First-principles data

Ba4AsSeBr2 in P2/m | r2SCAN+rVV10 | energy above hull 0.0 meV/atom | cohesive energy 4.25 eV/atom | states at Fermi level 0.29 per eV per atom | unenhanced Sommerfeld coefficient 5.52 mJ/(mol K²) | density 4.90 g/cm³
Rh3ZnAl2 in P4/mmm | r²SCAN | energy above hull 0.0 meV/atom | cohesive energy 5.15 eV/atom | states at Fermi level 0.21 per eV per atom | unenhanced Sommerfeld coefficient 2.94 mJ/(mol K²) | density 8.97 g/cm³
Ta3NbMo2 in P4/mmm | PBEsol+DMFT | electronic heat capacity coefficient γ 15.528 mJ/(mol K²)
Ti8Al2C3N3 in P-3m1 | r²SCAN | energy above hull 23 meV/atom | cohesive energy 6.38 eV/atom | states at Fermi level 0.38 per eV per atom | unenhanced Sommerfeld coefficient 14.4 mJ/(mol K²) | density 4.59 g/cm³
TiCuSb in I4/mmm, (001) surface, 13.4 Å film | PBEsol+DMFT | electronic heat capacity coefficient γ 6.717 mJ/(mol K²)
Ni3PtSi4 in P21/m | r²SCAN | vibrational entropy (50 K) 11.2 J/(mol K) | vibrational entropy (100 K) 49.6 J/(mol K) | vibrational entropy (200 K) 133.6 J/(mol K) | vibrational entropy (298 K) 199.2 J/(mol K) | vibrational entropy (600 K) 329.6 J/(mol K) | vibrational entropy (1000 K) 428.8 J/(mol K)
CoB in P-6m2 | PBEsol+DMFT | electronic heat capacity coefficient γ 3.002 mJ/(mol K²) [observed: CoB (Pnma): Sommerfeld coefficient = 0.66 mJ/(mol K²)]
Co2Ni3 in Immm, on the lattice of Rh2Ni3 | PBEsol+DMFT | electronic heat capacity coefficient γ 187.25 mJ/(mol K²)
Yb3CoSn6 in Cmcm | r²SCAN | energy above hull 0.0 meV/atom | cohesive energy 3.52 eV/atom | states at Fermi level 0.55 per eV per atom | unenhanced Sommerfeld coefficient 13.0 mJ/(mol K²) | density 8.84 g/cm³ | formation energy with spin-orbit coupling -0.494 eV/atom
Ni6IrCo in P4/mmm | PBEsol+DMFT | electronic heat capacity coefficient γ 106.56 mJ/(mol K²)
HfNbTi2C4 in P2/m | PBEsol+DMFT | electronic heat capacity coefficient γ 4.472 mJ/(mol K²)
Ni4In5Sn3 in P-43m | PBEsol+DMFT | electronic heat capacity coefficient γ 8.09 mJ/(mol K²)
Ni5Ga2Al in I4/mmm | r²SCAN | energy above hull 58 meV/atom | cohesive energy 4.44 eV/atom | states at Fermi level 0.50 per eV per atom | unenhanced Sommerfeld coefficient 9.52 mJ/(mol K²) | density 8.33 g/cm³
CaPt4Al6 in P-6m2 | r²SCAN | energy above hull 28 meV/atom | cohesive energy 5.25 eV/atom | states at Fermi level 0.41 per eV per atom | unenhanced Sommerfeld coefficient 10.7 mJ/(mol K²) | density 8.87 g/cm³ | formation energy with spin-orbit coupling -1.019 eV/atom
La4Rh2Pd in I-42d | r²SCAN | energy above hull 0.0 meV/atom | cohesive energy 5.14 eV/atom | states at Fermi level 0.21 per eV per atom | unenhanced Sommerfeld coefficient 3.50 mJ/(mol K²) | density 7.74 g/cm³
CoInSi in P21/m, +3% biaxial strain in the (010) plane | PBEsol+DMFT | electronic heat capacity coefficient γ 4.656 mJ/(mol K²)